{"formula": "YSF", "sg": "P63/mmc", "xc": "the Bethe-Salpeter equation for an X-ray absorption spectrum (on r2SCAN's bands)", "remark": "at one of F's 2 sites", "BSE-calculated cross-section σ at the first peak of the fluorine K-edge NEXAFS spectrum [Mb]": 0.78}
{"formula": "rhombohedral NOF3", "sg": "R3m, no. 160", "xc": "the Bethe-Salpeter equation for an X-ray absorption spectrum (on r2SCAN's bands)", "BSE-calculated cross-section σ at the first peak of the fluorine K-edge NEXAFS spectrum [Mb]": 4.49}